Within r2SCAN+rVV10, La3GdO [Pm-3m] is found to have a mass density of 7.08 g/cm³, a signed distance to the hull of all other phases (positive above) of -1 meV/atom, an E_coh per atom of 5.23 eV atom⁻¹ and an electronic DOS g(E_F) of 0.78 per eV per atom.

Within PBEsol, ZnCdMgSe3 (11-20) [#156] (film 10.4 angstroms in thickness) is found to have a surface IP of 5.78 eV.

purple plague (AuAl2) [#225] ((111)-plane biaxial strain: -1.5%) was studied in r2SCAN-L, where its DOS within ~0.2 eV of E_F equals 0.303 states/eV per atom, its mean carrier speed at the Fermi energy equals 10.53 10⁵ m/s, its strain-induced change in total energy equals 3.966 meV/atom and its mean in-plane stress σ_∥ (positive = tensile) equals -2.488 GPa.

Within r²SCAN, Cr3V [#63] is found to have a perceptual lightness L* of 80, a color coordinate a* of 1, a b* of 1 and a C*_ab of 1.

Al3Zn6Ba3SiGe2 [#5] was studied in r²SCAN, where its DOS within ~0.4 eV of E_F equals 0.291 states/eV per atom.

Within r2SCAN+rVV10, AmCsTe2 [#166] is found to have a Cs 5p orbital occupancy per atom of 6.0, a barycentre of the filled part of the Cs 5p band referenced to the Fermi energy of -8.83 eV, an Am 6d orbital occupancy per atom of 1.9, an Am 5f orbital occupancy per atom of 6.5, a barycentre of the filled part of the Am 5f band referenced to the Fermi energy of -0.70 eV and a Te 5s orbital occupancy per atom of 1.7.

Within r²SCAN, Sr3BO5 [#140] is found to have a λ_dip (reflectance) of 720 nm and a R at the reflectance dip of 2 %.

Within r²SCAN, ZnRuNb6 [#200] is found to have a formation energy from the elements of -0.17 eV atom⁻¹.

Zn3Fr2F8 [#12] was studied in r²SCAN, where its minimum zinc–fluorine bond distance d_min equals 1.99 Å and its minimum francium–fluorine bond distance d_min equals 2.88 Å.

AuLaGe [#187] was studied in r²SCAN, where its intensity reflection coefficient at 450 nm equals 40 %, its intensity reflection coefficient at 550 nm equals 42 %, its intensity reflection coefficient at 633 nm equals 38 % and its intensity reflection coefficient at 650 nm equals 38 %.

Within r2SCAN+rVV10, glassy Ge0.34Te0.37Se0.29 (remark: a learned potential made the glass; this method failed its lab check; its conductivities tend to be low) is found to have a κ at 300 K in the Allen-Feldman model of 0.142 W/m-K and a thermal diffusivity D at T = 300 K of 0.113 mm²/s.

LiSr2ReN4 [P21/m] was studied in r²SCAN, where its conduction-band Fröhlich electron–phonon coupling constant equals 2.20, its polaron binding energy E_pol (electron) equals 104 meV, its conduction-band polaron mass equals 1.3 m_e, its Fröhlich polaron coupling constant for holes equals 3.47, its polaron binding energy for holes equals 170 meV and its hole effective mass including the polaron correction equals 5.4 m_e.

cubic SnF3 (100) on cubic Si (100) was studied in r2SCAN+rVV10, where its minimum atom–atom distance between film and substrate equals 1.65 Å.

Within r2SCAN+SOC, C3H3F3NNaO3S [Pnma] is found to have a valence-band spin-splitting energy of 0.00 meV, a VB spin-splitting coefficient α of 0.00 eV Å, a spin-splitting energy ΔE (CB) of 0.00 meV and a spin-splitting parameter α of the conduction band of 0.00 eV Å.

Substitutional yttrium on the calcium site paired with an interstitial hydrogen atom (Y_Ca–H_i) in α-calcium fluoride was studied in r²SCAN (remark: Y_Ca–H_i(+2) is lower with its parts further apart), where its (0/2+) charge transition level above the VBM equals 4.19 eV.

glassy SiBaAlOxNy (Si:Ba:Al = 66:18:16, O:N = 41:59) was studied in r2SCAN+rVV10 (remark: a learned potential made the glass), where its ρ equals 3.53 g/cm³.

Within HSE06, Y3AgAl5 [P-62m] is found to have a DOS within ~0.2 eV of E_F of 0.310 states/eV per atom.

MgCdSe2 [P3m1] (at 300 K) was studied in r2SCAN+rVV10, where its intragrain lattice thermal conductivity along a for a grain size of 100 nm equals 4.6 W/m-K, its intragranular κ_lat along the b axis (grain size 100 nm) equals 4.6 W/m-K and its κ_L ∥ c (within one 100 nm grain) equals 3.1 W/m-K.

IrRbPoO6 [#149] was studied in HSE06, where its calculated smallest direct gap equals 0.91 eV.

olivine ScLiGeO4 was studied in r²SCAN, where its static k value equals 13.1.

Within HSE06+SOC, holes in silver hexafluorotitanate (Ag2TiF6) [#162] (remark: The holes are so heavy that they may hop rather than move in bands, which the calculation assumes) is found to have a Seebeck coefficient (1e+18 cm⁻³ doping, 300 K) of 859 μV/K, a Seebeck coefficient (1e+19 cm⁻³ doping, 300 K) of 660 μV/K, a Seebeck coefficient (1e+20 cm⁻³ doping, 300 K) of 462 μV/K and a Seebeck coefficient (1e+21 cm⁻³ doping, 300 K) of 263 μV/K.

Within r2SCAN+rVV10, orthorhombic V2B3 (111) on trigonal Sb2Te (0001) is found to have an ideal work of separation of 1.26 J m⁻², a minimum atom–atom distance between film and substrate of 2.24 Å and a ΔΦ (V2B3 relative to Sb2Te) of 0.52 eV.

Within r²SCAN, Ru6Ag7Ge2Si3 [P4/mmm] is found to have a total magnetic moment per atom of 0.00 μ_B/atom.

PdGaSn [F-43m] was studied in r²SCAN, where its lowest zone-centre optic mode frequency (negative when imaginary) equals 128.3 cm^-1.